First-principles data

* W$_3$Nb$_2$Al (space group P2/m, No. 10): r²SCAN unit cell volume (6 atoms) 98.22 Å³
* Ba$_4$As$_3$ (space group I$\bar{4}$3d, No. 220): GGA-PBEsol unit cell volume (28 atoms) 944.2 Å³
* Fe$_3$Ru$_3$ZrHf$_2$Si$_3$ (space group Imm2, No. 44): HSE06 unit cell volume 327.9 Å³, number of formula units Z 2
* Ga$_2$In$_4$PdLa (space group P4/mmm, No. 123): r²SCAN unit cell volume (8 atoms) 182.4 Å³
* RuNaO$_2$ (space group R$\bar{3}$m, No. 166): GGA-PBE unit cell volume (hexagonal axes) 133.6 Å³, number of atoms in the cell 12
* HfRu2B2 (space group I4/mmm): PET-MAD-S 1.6 (machine-learned potential) unit cell volume (10 atoms) 121.8 Å³, volume per atom 12.18 Å³
* NiCoFe$_2$ (space group Pmmm, No. 47): GGA-PBEsol unit cell volume (4 atoms) 43.03 Å³
* Cs$_6$H$_4$IBr (space group C2/m, No. 12): r²SCAN+rVV10 unit cell volume 898.8 Å³, number of atoms in the cell 24
* AlCoO$_3$ (space group R$\bar{3}$, No. 148): r²SCAN+U unit cell volume (hexagonal axes) 256.2 Å³, number of atoms in the cell 30
* diamond-cubic Ge: PET-OMat-S (machine-learned potential) unit cell volume 191.9 Å³, number of atoms in the cell 8
* Sn$_2$GeSiO$_8$ (space group P2, No. 3): GGA-PBEsol unit cell volume (12 atoms) 121.1 Å³
* γ-NaAsSe$_2$: r²SCAN+rVV10 unit cell volume 817.0 Å³, number of atoms in the cell 32, volume per atom 25.53 Å³